At the DFT-r2SCAN level, Ba3SrPa2N6 [C2/m] shows a conventional cell volume of 455.5 Å³, a number of atoms in the cell of 24 and a volume per atom of 18.98 Å³.
According to r²SCAN+rVV10, cesium tetrafluoroaluminate [I4_1/a] has a unit cell volume of 457.9 Å³, a number of atoms in the cell of 24 and a volume per atom of 19.08 Å³.